First-principles data

GaAl₂As₃ (P3m1, trigonal), +3.6% (0001) biaxial strain, out-of-plane dimension fixed | HSE06 | theoretical band-gap energy: 1.37 eV
Fr₄Mg₂Se₃S (Cm, monoclinic) | PBEsol0 | theoretical band-gap energy: 3.35 eV
KAg3VTe4 (R3m) | HSE06 | theoretical band-gap energy: 0.00 eV
HfNbCN (R3m, rhombohedral) | HSE12 | theoretical band-gap energy: 0.00 eV
CrTa2Te2Se4 (Pc) | HSE06 | theoretical band-gap energy: 0.00 eV
KScS₂ (R3̄m, rhombohedral) | HSE06 | theoretical band-gap energy: 2.82 eV
Tl₅ICl₈ (I4̄, tetragonal) | r²SCAN+rVV10 | theoretical band-gap energy: 1.53 eV
Cs₂Zn₂CrTe₄ (C2/m, monoclinic) | HSE06 | theoretical band-gap energy: 2.27 eV